Calculated properties

* NbVN2 in Pmm2, 2 + 2 superlattice: PBEsol average distance d_avg from V to the 6 nearest atoms 2.103 Å